| Crystal | Space group | System | Theory | Net moment [μB/atom] |
|---|---|---|---|---|
| hexagonal K6HgSe4 | P63mc, hexagonal | - | r2SCAN+rVV10 | 0.00 |
| tetragonal V5Se4 | I4/m, tetragonal | (110) slab, 6.5 Å film | PBEsol | 0.21 |